First-principles data

| crystal | symmetry | functional | result |
|---|---|---|---|
| CaGeCO | P3m1 | rSCAN | cell volume (Z = 1) 68.29 Å³ |
| Cu₂LiSc₂ | I4/mmm | GGA-PBEsol | cell volume (10 atoms) 170.1 Å³ |
| La₂O₇Zr₂ pyrochlore | - | PET-OMAD-S (machine-learned potential) | cell volume 1275 Å³; number of formula units Z 8 |
| Zn3Sn5 | Pmmm | GGA-PBEsol | cell volume 179.4 Å³; number of atoms in the cell 8; volume per atom 22.43 Å³ |
| InO₄P | Pnma | r²SCAN | cell volume 298.3 Å³; number of formula units Z 4; volume per atom 12.43 Å³ |
| Rh6IrGa | P4/mmm | r²SCAN | cell volume (8 atoms) 110.4 Å³ |
| KRuF6 | R-3 | GGA-PBEsol | cell volume (hexagonal axes, Z = 3) 500.5 Å³; volume per atom 20.85 Å³ |
| CoCu₂Ti | P4/mmm | EAM (force field) | cell volume (Z = 1) 51.77 Å³ |